First-principles data

Task: estimate the r²SCAN+U result for Ba2SrY2Cu2PtO10 in C2/m, No. 12.
Answer: unit cell volume (36 atoms) 504.7 Å³ and volume per atom 14.02 Å³

Task: estimate the r²SCAN result for GdBiV5O14(PO4) in P1.
Answer: cell volume 392.6 Å³, number of formula units Z 1 and volume per atom 15.10 Å³

Q: What does PET-OMat-S (machine-learned potential) give for FeB-type zirconium monogermanide?
A: The conventional cell volume is 152.6 Å³ and the number of formula units Z is 4.

Q: What does HSE give for Hf3C2O in P-3m1, No. 164?
A: The volume of the unit cell is 74.20 Å³ and the number of atoms in the cell is 6.

Task: estimate the r²SCAN result for Dy6IO12 in R-3, No. 148.
Answer: cell volume (hexagonal axes) 783.2 Å³ and number of formula units Z 3

Task: estimate the r²SCAN+rVV10 result for CsK2BiI6 in R3.
Answer: conventional cell volume (hexagonal axes) 1486 Å³, number of atoms in the cell 30 and volume per atom 49.54 Å³

Task: estimate the r²SCAN result for MnNi3 in Pmmn, No. 59.
Answer: cell volume (Z = 2) 90.00 Å³

Task: estimate the r²SCAN result for Mg6Ag10Zn in P-31m, No. 162.
Answer: unit cell volume 307.2 Å³ and number of atoms in the cell 17

Q: What does LDA give for K2NaPO4 in I-4?
A: The unit cell volume is 231.3 Å³, the number of atoms in the cell is 16 and the volume per atom is 14.46 Å³.

Q: What does r²SCAN give for BaAcScHfO6 in R3, No. 146?
A: The volume of the conventional unit cell (hexagonal axes, Z = 3) is 426.6 Å³ and the volume per atom is 14.22 Å³.

Task: estimate the GGA-PBEsol result for BST 50/50 in Imm2, No. 44.
Answer: cell volume V (20 atoms) 245.2 Å³

Task: estimate the vdW-DF-C09 result for wurtzite aluminium nitride in P6_3mc, No. 186.
Answer: volume of the unit cell 42.45 Å³ and number of atoms in the cell 4

Task: estimate the r²SCAN result for Mn6Co6Ga3Ge in R-3m.
Answer: unit cell volume (hexagonal axes) 582.2 Å³ and number of formula units Z 3

Q: What does GGA-PBEsol give for Li3Ba2TaN4 in C2/c?
A: The volume of the conventional unit cell is 600.4 Å³ and the number of formula units Z is 4.

Task: estimate the GGA-PBEsol result for rock-salt ScS in Fm-3m.
Answer: conventional cell volume 136.8 Å³, number of formula units Z 4 and volume per atom 17.11 Å³

Q: What does r²SCAN+rVV10 give for NbHTe2 in P6_3/mmc, No. 194?
A: The volume of the conventional unit cell (Z = 2) is 167.8 Å³.